First-principles data

formula, space group, system, theory, remark, minimum optical phonon frequency ω_min at the Γ point (imaginary modes negative) [1/cm]
BaBi2O4, C2/m, +1.2% biaxial strain in the (100) plane, rVV10, -, 40.03
SeO2, Fdd2, -, SOGGA, -, 60.70
BaIrGaO6, P312, -, DFT (PBEsol), -, 81.01
SbSeO, I4/mmm, -, DFT (PBEsol), doubtful: two programs disagree under PBEsol, -47.30
SnFBr, C2/m, pressure: 4 GPa, DFT-LDA, -, 37.03
LuZr4, I4/m, -, HSE06 hybrid DFT, -, 81.06
La2Ir, P-3m1, -, HSE06 hybrid DFT, -, 79.05
Mg2SnPbS2Se2, Cm, -, DFT (PBEsol), -, 55.11
Ca2Fe4B4ON, Cmmm, -, DFT (PBEsol), -, 156.5
Ag3VS3Se, R3m, -, LDA+U, -, 43.76
L12 Pt3Ti, Pm-3m, -, r2SCAN meta-GGA, -, 101.8
RhPt2Sn2, P-3m1, fixed RhPt2Ga2 cell, HSE06 hybrid DFT, -, 90.57